Computed values

Q: What does r²SCAN give for intermetallic SrPdSn (#62)?
A: The number of 4d electrons per palladium atom in filled states is 9.5, the mean energy of the filled palladium 4d states measured from the Fermi level is -3.03 eV, the number of 5s electrons per tin atom in filled states is 1.6, the mean energy of the filled tin 5s states measured from the Fermi level is -7.40 eV, the number of 5p electrons per tin atom in filled states is 3.2 and the mean energy of the filled tin 5p states measured from the Fermi level is -2.33 eV.

Q: What does r²SCAN give for magnesium aluminum gallium oxide (Mg2AlGa3O8) (#166) (shear strain of +3% between the [11-20] and [1-100] directions)?
A: The lowest q = 0 optical phonon frequency ν_opt (minus sign if imaginary) is 137.9 cm^-1, the average high-frequency dielectric constant is 3.302 and the zero-frequency electronic refractive index (directional average) is 1.817.

Task: estimate the r2SCAN shifted to the HSE06 gap result for sodium osmium fluoride (NaOsF6) (#225).
Answer: photon energy at which the direct absorption coefficient reaches 10 μm⁻¹ 3.87 eV, absorption coefficient at 589 nm from direct transitions 0.00 per μm and ideal solar cell efficiency η (thickness L = 0.5 μm, direct absorption) 0.2 %

Task: estimate the r2SCAN+rVV10 shifted to the HSE06 gap result for thallium thulium protactinium sulfide (Tl3Tm3PaS8) (#166) (remark: 4f levels left out).
Answer: calculated onset–gap separation (E_onset − E_gap) 0.12 eV, photon energy at which the direct absorption coefficient reaches 10 μm⁻¹ 4.43 eV, absorption coefficient at 589 nm from direct transitions 2.6 per μm and ideal solar cell efficiency η (thickness L = 0.5 μm, direct absorption) 20.0 %

Task: estimate the r²SCAN result for intermetallic CrGa4 (100) (#229) (top layer a half layer of Cr, then 4 Ga).
Answer: surface energy γ 1.85 J/m^2

Q: What does r2SCAN + spin-orbit coupling give for electrons in C2H8NNaO6P2 (P-1)?
A: The Seebeck coefficient at room temperature and a carrier concentration of 1e+18 cm⁻³ is -465 μV/K, the Seebeck coefficient at room temperature and a carrier concentration of 1e+19 cm⁻³ is -270 μV/K and the Seebeck coefficient at room temperature and a carrier concentration of 1e+20 cm⁻³ is -102 μV/K.

Q: What does r²SCAN give for vanadium arsenide (V5As) (#65)?
A: The E_form is -0.28 eV atom⁻¹.

Q: What does r²SCAN give for intermetallic LaSc2Pd9 (#123)?
A: The E_form is -0.84 eV atom⁻¹.

Task: estimate the PET-OMat-S (machine-learned potential) result for RbPbIBr2 (Cmc21).
Answer: mean atomic volume 41.0 Å³ per atom

Task: estimate the HSE06 result for manganese titanium selenide (Mn3TiSe6) (#146).
Answer: calculated energy gap for one spin direction 1.68 eV

Q: What does r2SCAN+rVV10 give for bismuth magnesium telluride (Bi2MgTe4) (#166)?
A: The elastic stiffness C11 is 67.0 GPa, the elastic stiffness C12 is 22.6 GPa, the elastic stiffness C13 is 17.4 GPa, the elastic stiffness C33 is 42.0 GPa, the elastic stiffness C44 is 12.2 GPa and the elastic stiffness C14 is -1.2 GPa.

Q: What does r²SCAN give for intermetallic LiRhGa2 (#225)?
A: The shear modulus is 42 GPa and the E is 114 GPa.

Task: estimate the Meep, on r2SCAN+U with the gap of HSE06 result for jacobsite (Fe2MnO4).
Answer: wire-grid polarizer extinction ratio at 248 nm 10.7 dB and wire-grid transmittance T at λ = 248 nm 52 %

Task: estimate the r²SCAN result for a pair made of a Ca-for-Zr substitution and a Ca-for-Zr substitution in m-ZrO2 (remark: the host may rearrange around Ca_Zr–Ca_Zr(-1); the host may rearrange around Ca_Zr(0)).
Answer: E_bind (positive means attraction) for (Ca_{Zr}–Ca_{Zr})^{1-} formed from Ca_{Zr}^{1-} + Ca_{Zr}^{0} 1.04 eV

Q: What does r²SCAN give for rhodium arsenide (RhAs2) (#14)?
A: The square root of the per-axis mean-square displacement (MSD) of Rh at 298 K is 0.055 angstrom and the square root of the per-axis mean-square displacement (MSD) of As at 298 K is 0.063 angstrom.

Q: What does r2SCAN+rVV10 give for potassium zinc ruthenium chloride (KZnRuCl6) (#149)?
A: The μ_Ru is 0.72 μB.

Q: What does HSE06 + spin-orbit coupling give for n-type conduction in calcium niobium nitride (Ca2NbN3) (#15)?
A: The Seebeck coefficient at room temperature and a carrier concentration of 1e+18 cm⁻³ is -483 μV/K, the Seebeck coefficient at room temperature and a carrier concentration of 1e+19 cm⁻³ is -288 μV/K, the Seebeck coefficient at room temperature and a carrier concentration of 1e+20 cm⁻³ is -116 μV/K and the Seebeck coefficient at room temperature and a carrier concentration of 1e+21 cm⁻³ is -32 μV/K.

Task: estimate the r²SCAN result for yttrium scandium oxide (YSc2O4) (#6).
Answer: maximum local moment m_max 0.21 μB, magnetisation μ_0M 0.02 T and absolute DOS spin polarization at E_F 13 %

Q: What does r²SCAN give for intermetallic CaPd2Al2 (#129)?
A: The C_abs/V of a small sphere in water (400–700 nm) is 36 μm²/μm³ and the C_abs/V of a small sphere in water (700–1350 nm) is 3.0 μm²/μm³.

Task: estimate the r2SCAN and r2SCAN+rVV10 result for Ca6TeSe5 (#12).
Answer: ε_s 11.1

Q: What does r²SCAN give for TaGeSb (#129)?
A: The elastic stiffness C11 is 226 GPa, the elastic stiffness C12 is 91.0 GPa, the elastic stiffness C13 is 77.4 GPa, the elastic stiffness C33 is 297 GPa, the elastic stiffness C44 is 87.2 GPa and the elastic stiffness C66 is 114 GPa.

Q: What does vdW-DF3-opt2 give for IrLaGeN (100) (#129) (12.1 Å slab)?
A: The electron work function is 3.53 eV.

Q: What does r²SCAN give for uranium osmium carbide (U2OsC2) (#139)?
A: The highest spin moment in any atom-centred sphere is 0.90 μB.

Q: What does r2SCAN+U and HSE06 give for VBa2OF6 (#9)?
A: The maximum polar-mode LO frequency ω_LO is 995 cm^-1.

Q: What does HSE06 + spin-orbit coupling give for n-type conduction in indium aluminum phosphide (In7AlP8) (#216)?
A: The Seebeck coefficient at 900 K and a carrier concentration of 1e+18 cm⁻³ is -372 μV/K, the Seebeck coefficient at 900 K and a carrier concentration of 1e+19 cm⁻³ is -190 μV/K and the Seebeck coefficient at 900 K and a carrier concentration of 1e+20 cm⁻³ is -105 μV/K.

Task: estimate the r2SCAN+rVV10 result for C15H13ClI2N2O3 (#2).
Answer: energy above the convex hull 311 meV per atom, cohesive energy per atom 4.82 eV atom⁻¹, density 2.22 g/cm³ and formation energy with SOC -0.141 eV atom⁻¹

Task: estimate the r2SCAN+SOC result for intermetallic Mg2Y2AgAu3 (#107).
Answer: mean atomic volume 20.4 Å³ per atom

Task: estimate the r2SCAN+rVV10 result for Ba2TeF2 (#139) (at T = 300 K).
Answer: lattice component of thermal conductivity (κ_l) 4.1 W/m·K, lattice thermal conductivity κ_pure of isotopically pure material 4.2 W/m·K, κ_ph with boundary scattering for 100 nm grains 2.9 W/m·K, lattice thermal diffusivity (D_lat) 2.8 mm²/s, constant-volume heat capacity 1.49 MJ/(m³ K) and anharmonic linewidth/frequency (heat-capacity-weighted, %) 1.7

Task: estimate the r2SCAN+rVV10 result for sodium tin phosphide (NaSnP) (#186) (at T = 600 K).
Answer: ω at 50% κ_ph accumulation 60 cm^-1 and ω at 90% κ_ph accumulation 87 cm^-1

Q: What does r²SCAN give for tetragonal scheelite VBiO4 (#88)?
A: The ν of the strongest IR band is 704 cm^-1, the infrared intensity I_IR of the strongest IR-active phonon is 5227 km/mol, the summed IR intensity ΣI_IR is 9473 km/mol and the maximum polar-mode LO frequency ω_LO is 887 cm^-1.

Q: What does r2SCAN+rVV10 give for SrLaBiTe (F-43m)?
A: The mean atomic volume is 37.0 Å³ per atom.

Task: estimate the r²SCAN result for tungsten silicide (W5Si) (#123).
Answer: shear modulus 89.6 GPa and E 244 GPa